With DFT-r2SCAN, we obtain for Ti7Mn2 (C2/m) an elastic tensor component C<sub>11</sub> of 232 GPa, an elastic tensor component C<sub>12</sub> of 81.2 GPa, an elastic tensor component C<sub>13</sub> of 91.7 GPa, an elastic tensor component C<sub>22</sub> of 275 GPa, an elastic tensor component C<sub>23</sub> of 79.7 GPa and an elastic tensor component C<sub>33</sub> of 224 GPa.

With DFT-r2SCAN, we obtain for trigonal SrAlGeH (No. 156) an elastic tensor component C<sub>11</sub> of 144 GPa, an elastic tensor component C<sub>12</sub> of 36.2 GPa, an elastic tensor component C<sub>13</sub> of 20.7 GPa, an elastic tensor component C<sub>33</sub> of 71.9 GPa, an elastic tensor component C<sub>44</sub> of 42.0 GPa and an elastic tensor component C<sub>14</sub> of -15.1 GPa.

Calculations on orthorhombic SrLaCuSeS<sub>2</sub> (No. 63) with r2SCAN+rVV10 (remark: elastically unstable) yield an elastic tensor component C<sub>11</sub> of 122 GPa, an elastic tensor component C<sub>12</sub> of 35.7 GPa, an elastic tensor component C<sub>13</sub> of 19.4 GPa, an elastic tensor component C<sub>22</sub> of 64.2 GPa, an elastic tensor component C<sub>23</sub> of 30.7 GPa and an elastic tensor component C<sub>33</sub> of 92.9 GPa.

With DFT-r2SCAN, we obtain for monoclinic Zr<sub>3</sub>ZnIn (No. 11) an elastic tensor component C<sub>44</sub> of 22.4 GPa, an elastic tensor component C<sub>55</sub> of 22.7 GPa, an elastic tensor component C<sub>66</sub> of 51.1 GPa, an elastic tensor component C<sub>15</sub> of -12.0 GPa, an elastic tensor component C<sub>25</sub> of 5.6 GPa and an elastic tensor component C<sub>35</sub> of 11.0 GPa.

Calculations on triclinic MgV<sub>6</sub>O<sub>5</sub>F<sub>19</sub> (No. 1) with r2SCAN+U+rVV10 yield an elastic tensor component C<sub>44</sub> of 15.5 GPa, an elastic tensor component C<sub>55</sub> of 20.3 GPa, an elastic tensor component C<sub>66</sub> of 49.3 GPa, an elastic tensor component C<sub>14</sub> of 1.9 GPa, an elastic tensor component C<sub>15</sub> of 1.9 GPa and an elastic tensor component C<sub>16</sub> of -2.2 GPa.

With DFT-r2SCAN, we obtain for orthorhombic Lu<sub>2</sub>Mo<sub>3</sub>O<sub>12</sub> (No. 60) an elastic tensor component C<sub>44</sub> of 28.7 GPa, an elastic tensor component C<sub>55</sub> of 13.4 GPa and an elastic tensor component C<sub>66</sub> of 13.3 GPa.

With DFT-r2SCAN, we obtain for monoclinic Sc<sub>8</sub>As<sub>4</sub>S<sub>3</sub> (No. 12) an elastic tensor component C<sub>46</sub> of 0.3 GPa.

Calculations on tetragonal Zr<sub>2</sub>Ni<sub>9</sub>Sn (No. 123) with DFT-r2SCAN yield an elastic tensor component C<sub>11</sub> of 281 GPa, an elastic tensor component C<sub>12</sub> of 136 GPa, an elastic tensor component C<sub>13</sub> of 143 GPa, an elastic tensor component C<sub>33</sub> of 274 GPa, an elastic tensor component C<sub>44</sub> of 111 GPa and an elastic tensor component C<sub>66</sub> of 107 GPa.

Calculations on C7H6CuMo2N4O7 (P-1) with r2SCAN+rVV10 yield an elastic tensor component C<sub>45</sub> of -1.3 GPa, an elastic tensor component C<sub>46</sub> of -6.1 GPa and an elastic tensor component C<sub>56</sub> of -1.0 GPa.

Calculations on monoclinic Y<sub>5</sub>Al<sub>4</sub> (No. 14) with DFT-r2SCAN yield an elastic tensor component C<sub>44</sub> of 31.4 GPa, an elastic tensor component C<sub>55</sub> of 30.3 GPa, an elastic tensor component C<sub>66</sub> of 38.9 GPa, an elastic tensor component C<sub>15</sub> of -3.9 GPa, an elastic tensor component C<sub>25</sub> of -6.7 GPa and an elastic tensor component C<sub>35</sub> of 4.9 GPa.

With DFT-r2SCAN, we obtain for monoclinic Y<sub>3</sub>Al<sub>2</sub>Ge<sub>4</sub> (No. 12) an elastic tensor component C<sub>44</sub> of 68.9 GPa, an elastic tensor component C<sub>55</sub> of 55.4 GPa, an elastic tensor component C<sub>66</sub> of 55.6 GPa, an elastic tensor component C<sub>15</sub> of 11.1 GPa, an elastic tensor component C<sub>25</sub> of 1.5 GPa and an elastic tensor component C<sub>35</sub> of 8.2 GPa.

Calculations on hexagonal Y<sub>3</sub>Mg<sub>3</sub>CuGaAl (No. 174) with DFT-r2SCAN yield an elastic tensor component C<sub>11</sub> of 108 GPa, an elastic tensor component C<sub>12</sub> of 30.4 GPa, an elastic tensor component C<sub>13</sub> of 49.4 GPa, an elastic tensor component C<sub>33</sub> of 94.4 GPa and an elastic tensor component C<sub>44</sub> of 63.5 GPa.

Calculations on hexagonal Y<sub>4</sub>ZnC<sub>2</sub>Bi (No. 187) with DFT-r2SCAN yield an elastic tensor component C<sub>11</sub> of 145 GPa, an elastic tensor component C<sub>12</sub> of 53.2 GPa, an elastic tensor component C<sub>13</sub> of 41.3 GPa, an elastic tensor component C<sub>33</sub> of 136 GPa and an elastic tensor component C<sub>44</sub> of 37.9 GPa.

Calculations on monoclinic Ca<sub>2</sub>Sn<sub>3</sub>O<sub>8</sub> (No. 12) with DFT-r2SCAN yield an elastic tensor component C<sub>46</sub> of -4.5 GPa.

Calculations on orthorhombic YSnSi (No. 63) with DFT-r2SCAN yield an elastic tensor component C<sub>11</sub> of 143 GPa, an elastic tensor component C<sub>12</sub> of 55.6 GPa, an elastic tensor component C<sub>13</sub> of 59.6 GPa, an elastic tensor component C<sub>22</sub> of 84.1 GPa, an elastic tensor component C<sub>23</sub> of 40.1 GPa and an elastic tensor component C<sub>33</sub> of 152 GPa.

Calculations on rhombohedral ordered LiTa<sub>0.5</sub>Nb<sub>0.5</sub>O<sub>3</sub> (No. 146) with DFT-r2SCAN yield an elastic tensor component C<sub>11</sub> of 223 GPa, an elastic tensor component C<sub>12</sub> of 59.4 GPa, an elastic tensor component C<sub>13</sub> of 76.7 GPa, an elastic tensor component C<sub>33</sub> of 263 GPa, an elastic tensor component C<sub>44</sub> of 75.3 GPa and an elastic tensor component C<sub>14</sub> of 3.7 GPa.